First-principles data

a-Lu₀.₉Ti₀.₁O₁.₅₅ deposited on GaN by r²SCAN with hybrid band edges (remark: a learned potential made the glass) -> valence band offset E_v(GaN) − E_v(Lu₀.₉Ti₀.₁O₁.₅₅) 1.101 eV
ML BiOI/HfSiS by r²SCAN+rVV10 with HSE06 band edges (remark: this method failed a lab check: a barrier's change between two contacts, against spectra) -> p-type Schottky barrier 2.065 eV
Ba₃Ni/a-HfSiO₄ gate stack by r²SCAN with HSE06 band edges (remark: a learned potential made the glass; doubtful) -> p-type Schottky barrier 5.184 eV
Er₃Si₅ on AlGaN₂ (000-1) by r²SCAN with HSE06 band edges (remark: this method failed its lab check; 4f levels left out) -> p-type Schottky barrier 3.22 eV
ML BiOBr/Co (0001) by r²SCAN+rVV10 with HSE06 band edges (remark: this method failed a lab check: a barrier's change between two contacts, against spectra) -> p-type Schottky barrier 3.52 eV
a-Si₀.₈B₀.₂O₁.₉ deposited on GaN by r²SCAN with hybrid band edges (remark: a learned potential made the glass) -> valence band offset E_v(GaN) − E_v(Si₀.₈B₀.₂O₁.₉) 2.757 eV
a-Al₀.₆Zn₀.₄O₁.₃ deposited on 4H-SiC by r²SCAN with hybrid band edges (remark: a learned potential made the glass) -> valence band offset E_v(4H-SiC) − E_v(Al₀.₆Zn₀.₄O₁.₃) 2.607 eV
Ru₃Al/a-Al₂O₃ gate stack by r²SCAN with HSE06 band edges (remark: a learned potential made the glass; doubtful) -> p-type Schottky barrier 3.969 eV